Calculated properties

Be₄Al₃B₄ in I4/mmm; PBEsol; cell volume: 192.5 Å³; number of formula units Z: 2
CdZnPbGeAs₄ in I4̄; r2SCAN; volume of the conventional unit cell: 417.8 Å³; number of formula units Z: 2